DFT results

1. monoclinic HfO2, Ba replacing Hf neighboring Li at an interstitial site: DFT-HSE06 (remark: at or just beyond a band edge in HSE06) E(-/3-) - E_VBM 5.70 eV, E_CBM - E(-/3-) -0.01 eV